Simulation summary

formula & symmetry & theory & conventional cell volume [Å³] & number of atoms in the cell \\
\hline
tetragonal NbMn$_{4}$P$_{2}$ & P4$_{2}$/mnm, No. 136 & r2SCAN meta-GGA & 173.9 & 14 \\
PbCu2O2 & C2/c & r2SCAN+rVV10 & 293.8 & 20 \\
monoclinic PbSn$_{2}$S$_{13}$ & Cm, No. 8 & r2SCAN+rVV10 & 792.6 & 32 \\
cubic Ni & Fm-3m, No. 225 & DFT (PBEsol) & 41.53 & 4 \\